- C3 Si2 Zr1 (Imm2): DFT-HSE06 (remark: without LO-TO splitting) highest zone-center phonon 812 cm-1
- Mg2 Se4 Si1 (P3̄m1): DFT-PBEsol (remark: without LO-TO splitting) highest zone-center phonon 455 cm-1
- B2 Ca1 O6 Si1 (R3̄): DFT-PBEsol (remark: without LO-TO splitting) highest zone-center phonon 1249 cm-1
- Co1 Fe7 (Fm3̄m): SevenNet-0 (machine-learned potential) (remark: without LO-TO splitting) highest zone-center phonon 285 cm-1
- Cl6 Hf1 Na2 (R3̄): r2SCAN+rVV10 (remark: without LO-TO splitting) highest zone-center phonon 325 cm-1
- Cd1 Cs1 Li1 O2 (C2/m): DFT-HSE06 (remark: without LO-TO splitting) highest zone-center phonon 502 cm-1
- Cr3 Ir1 Zr2 (R3̄m), cell parameters taken from Zr₂V₃Ir: DFT-HSE06 (remark: without LO-TO splitting) highest zone-center phonon 287 cm-1
- As1 Ge1 P1 Zn1 (R3m), at 4 gigapascals: DFT-r2SCAN (remark: without LO-TO splitting) highest zone-center phonon 400 cm-1
- CaMg2MnS4 (I4/mmm): DFT-r2SCAN (remark: without LO-TO splitting) highest zone-center phonon 351 cm-1
- Co5 Pd1 Pt2 (R3m): EAM (force field) (remark: without LO-TO splitting) highest zone-center phonon 305 cm-1
- Bi1 O5 Ru1 (P1): r2SCAN+rVV10 (remark: has imaginary modes; without LO-TO splitting) highest zone-center phonon 816 cm-1
- K2 O7 Pu2 (C2/c): DFT-r2SCAN (remark: without LO-TO splitting) highest zone-center phonon 775 cm-1